Calculations on MgRh$_2$W [#123] (+4.5% biaxial strain in the (100) plane) with PET-OMAD-S (machine-learned potential) yield a lowest optical phonon frequency at Γ (imaginary shown as negative) of 117.6 1/cm.
Calculations on AuHf$_4$Pt$_3$ [#6] with r2SCAN meta-GGA yield a density of states at the Fermi energy including spin-orbit interaction of 0.47 per eV per atom.
With r2SCAN+rVV10, we obtain for K2NaNpBr8 [P2/m] a heat of formation of -1.58 eV atom⁻¹.
Calculations on Al$_2$As$_4$Sr$_3$ [#15] with r2SCAN+rVV10 yield a shear modulus of 31 GPa and a modulus of elasticity of 77 GPa.
With r2SCAN shifted to the HSE06 gap with spin–orbit coupling, we obtain for cubic CsPbBr3 [Pm-3m] a zero-frequency electronic refractive index of 2.21, an optical dielectric constant of 4.90, a real part of the complex refractive index at 589 nm of 2.40, a photon energy at which the direct absorption coefficient reaches 1 μm⁻¹ of 0.97 eV, a calculated E$_{onset}$ − E$_g$ of 0.12 eV and a photon energy at which the direct absorption coefficient reaches 10 μm⁻¹ of 2.43 eV.
Calculations on Ho$_2$RhSi$_3$ [#194] with r2SCAN meta-GGA yield a plasma frequency of 2.9 eV, a ⟨v_F²⟩^(1/2) of 0.50 ×10⁶ m/s, an Allen–Dynes logarithmically averaged phonon energy of 19 meV, a λ-weighted rms phonon frequency √⟨ω²⟩ of 25 meV, an Eliashberg function moment 2∫ω α²F(ω) dω of 160 meV² and an energy below which phonons contribute 50% of the EPC constant λ of 19 meV.
Calculations on the (10-11) surface of SrIn3 [P63/mmc] (ending in 2 In over Sr) with r2SCAN meta-GGA yield a shift of the outer In atoms toward the vacuum, relative to the slab midplane of -0.25 Å.
Calculations on CuAl2 [Cmce] with phonons alone in r2SCAN, at 300 K yield a r2SCAN electron mean free path at 300 K, including any spin-orbit correction of 17.8 nm and a phonon-limited electrical resistivity at 300 K of 10.62 uOhm cm. When CuAl2 (body-centered tetragonal, I4/mcm) is measured, the resistivity is 8 μΩ cm.
Calculations on Ruddlesden-Popper Hf$_2$O$_7$Sr$_3$ [#36] with HSE06 hybrid DFT yield a net magnetization of 0.00 μ_B/atom.
With r2SCAN meta-GGA, we obtain for Hf$_2$NZn [#63] a lowest optical phonon frequency at Γ (imaginary shown as negative) of 79.13 1/cm.
With HSE06 hybrid DFT, we obtain for CaFe$_2$I$_8$ [#12] a size of the largest magnetic moment inside any iron atomic sphere of 3.86 μ_B and a size of the largest magnetic moment inside any iodine atomic sphere of 0.15 μ_B.
With DFT (PBEsol), we obtain for IrO$_6$Ti$_2$ [#136] a max. atomic moment of 0.14 μ_B, a saturation magnetization of 0.04 T and an absolute value of the spin polarization at E$_F$ of 3 %.